Calculated properties

- cubic InAs [F$\bar{4}$3m, cubic]: r2SCAN+rVV10 Cv (T = 50 K) 18.4 J/(mol K), Cv (T = 100 K) 34.0 J/(mol K), Cv (T = 200 K) 44.6 J/(mol K), Cv (T = 298 K) 47.4 J/(mol K), Cv (T = 600 K) 49.2 J/(mol K), Cv (T = 1000 K) 49.6 J/(mol K); vs experimental value: heat capacity = 47.78 J/(mol K) (cubic)